| formula | symmetry | method | result |
|---|---|---|---|
| VSe3 | P21/m | r²SCAN+rVV10 | hole density of states mass 2.6 m_e; effective density of valence states at 300 K 1.1e+20 per cm³; distance to the next valence band of its spin 0.07 eV |
| Li2B2O4(OH)4 | P21/c | r²SCAN+rVV10 | hole density of states mass 7.6 m_e; effective density of valence states at 300 K 5.3e+20 per cm³; distance to the next valence band 0.00 eV |
| PtS2 (platinum disulfide) | Pbca | r²SCAN+rVV10 | hole density of states mass 0.88 m_e; effective density of valence states at 300 K 2.1e+19 per cm³; distance to the next valence band 0.78 eV |
| pakhomovskyite (Co3(PO4)2·8H2O) | - | r²SCAN+U+rVV10 | hole density of states mass 7.9 m_e; effective density of valence states at 300 K 5.5e+20 per cm³; distance to the next valence band of its spin 0.32 eV; distance to the valence top of the other spin 0.40 eV |
| ZnV2O2F8 | P-1 | r²SCAN+rVV10 | hole density of states mass 9.7 m_e; effective density of valence states at 300 K 7.5e+20 per cm³; distance to the next valence band 0.02 eV |
| InGeF3 | P21 | r²SCAN+rVV10 | hole density of states mass 2.2 m_e; effective density of valence states at 300 K 8.4e+19 per cm³; distance to the next valence band 0.60 eV |
| NiHCl4 | P-1 | r²SCAN+U+rVV10 | hole density of states mass 6.4 m_e; effective density of valence states at 300 K 4.1e+20 per cm³; distance to the next valence band of its spin 0.02 eV |
| C12H12DyNaO12 | C2221 | r²SCAN+rVV10 | hole density of states mass 5.5 m_e; effective density of valence states at 300 K 3.3e+20 per cm³; distance to the next valence band 0.27 eV |
| CsRb(NH2)2 | Pm | r²SCAN+rVV10 | hole density of states mass 4.7 m_e; effective density of valence states at 300 K 2.6e+20 per cm³; distance to the next valence band 0.19 eV |
| Sr(H2PO2)2 | C2/c | r²SCAN+rVV10 | hole density of states mass 5.1 m_e; effective density of valence states at 300 K 2.9e+20 per cm³; distance to the next valence band 0.00 eV |
| LiFeBr3 | Ama2 | r²SCAN+U+rVV10 | hole density of states mass 8.6 m_e; effective density of valence states at 300 K 6.4e+20 per cm³; distance to the next valence band of its spin 0.04 eV |
| MnS2 (manganese disulfide) | P21/m | r²SCAN+rVV10 | hole density of states mass 1.0 m_e; effective density of valence states at 300 K 2.5e+19 per cm³; distance to the next valence band of its spin 0.02 eV |
| KH2SI | Pmma | r²SCAN+rVV10 | hole density of states mass 3.7 m_e; effective density of valence states at 300 K 1.8e+20 per cm³; distance to the next valence band 0.00 eV |
| Bi5Nb3O15 | Pnc2 | r²SCAN+rVV10 | hole density of states mass 6.3 m_e; effective density of valence states at 300 K 4e+20 per cm³; distance to the next valence band 0.00 eV |